DFT results

Task: estimate the r²SCAN+U+rVV10 result for NH4V(NH3)O(PO4) [P21, No. 4].
Answer: total magnetic moment per atom 0.06 μ_B/atom

Task: estimate the r²SCAN+rVV10 result for Mg5CrAs4 [C2/m].
Answer: total magnetic moment per atom 0.00 μ_B/atom

Q: What does r²SCAN+rVV10 give for MgTlBi [P4/nmm, No. 129]?
A: The total magnetic moment per atom is 0.00 μ_B/atom.

Task: estimate the DFT-r2SCAN result for a film with its surfaces parallel to the (100) planes of Fe4Ni5 (t_film ≈ 11 Å, surface ∥ parent {110}_cubic, outermost Fe → Co).
Answer: total magnetic moment per atom 1.61 μ_B/atom

Task: estimate the DFT-r2SCAN result for Ru3Co2NiAl2 [P4/mmm, No. 123].
Answer: total magnetic moment per atom 0.95 μ_B/atom

Task: estimate the DFT-r2SCAN result for Ti5Ru4Ir [P4/mmm, No. 123].
Answer: total magnetic moment per atom 0.02 μ_B/atom

Q: What does DFT-r2SCAN give for TbNi4Cu [Cmmm, No. 65] (remark: 4f moments left out; the magnetic order is undecided)?
A: The total magnetic moment per atom is 0.14 μ_B/atom.

Task: estimate the DFT (LDA) result for FeTi2S4 [F-43m, No. 216] (biaxially strained by +3% in the (111) plane).
Answer: total magnetic moment per atom 0.00 μ_B/atom

Task: estimate the DFT-r2SCAN result for Fe2Rh5Ge [Pbam, No. 55].
Answer: total magnetic moment per atom 1.25 μ_B/atom

Task: estimate the DFT-r2SCAN result for Zr2Fe3Rh [P63/mmc, No. 194].
Answer: total magnetic moment per atom 0.00 μ_B/atom

Q: What does DFT-r2SCAN give for TiTc [Pm-3m, No. 221]?
A: The total magnetic moment per atom is 0.00 μ_B/atom.

Task: estimate the r²SCAN+U result for KLiVF6 [C2, No. 5].
Answer: total magnetic moment per atom 0.11 μ_B/atom

Task: estimate the optB86b-vdW result for Hf4MnCu [P4/mmm, No. 123].
Answer: total magnetic moment per atom 0.03 μ_B/atom

Q: What does SCAN give for chalcopyrite CdSiAs2 [I-42d]?
A: The total magnetic moment per atom is 0.00 μ_B/atom.

Q: What does LDA (VWN) give for Sc3CoPt2 [P4/mmm, No. 123] (pressure: 4 GPa) (remark: doubtful)?
A: The total magnetic moment per atom is 0.03 μ_B/atom.

Task: estimate the r²SCAN+U result for K2FeV2O7 [P-421m, No. 113].
Answer: total magnetic moment per atom 0.00 μ_B/atom

Task: estimate the HSE12s result for HfFePd6 [P4/mmm] (-2.4% biaxial strain in the (001) plane, other dimensions held).
Answer: total magnetic moment per atom 0.57 μ_B/atom

Task: estimate the MS-B86bl result for MgIr2CoC [P4/mmm].
Answer: total magnetic moment per atom 0.31 μ_B/atom

Q: What does DFT-r2SCAN give for BaY2MnS5 [I4/mcm, No. 140]?
A: The total magnetic moment per atom is 0.00 μ_B/atom.

Q: What does DFT-HSE06 give for ScZrRuFe (110) [F-43m, No. 216] (8.9-Å-thick slab)?
A: The total magnetic moment per atom is 0.49 μ_B/atom.

Q: What does r²SCAN+rVV10 give for ordered Ga0.5Al0.5As0.5P0.5 [R3m, No. 160]?
A: The total magnetic moment per atom is 0.00 μ_B/atom.

Q: What does DFT-r2SCAN give for MoMnAlC [P-3m1]?
A: The total magnetic moment per atom is 0.00 μ_B/atom.

Q: What does DFT-r2SCAN give for LaMnFeSi2 [I-4m2, No. 119]?
A: The total magnetic moment per atom is 1.23 μ_B/atom.

Task: estimate the r²SCAN+SOC result for NpRh2Ge2 [I4/mmm].
Answer: total magnetic moment per atom 0.83 μ_B/atom